orthorhombic Sc$_2$Zn$_3$Ge [Fmmm, orthorhombic] by r²SCAN → magnetization M 0.08 μB per atom
Tl3CdFe2F9 [C2] by r2SCAN+U → ⟨μ$_{spin}$(Fe)⟩ including induced moments 4 Bohr magnetons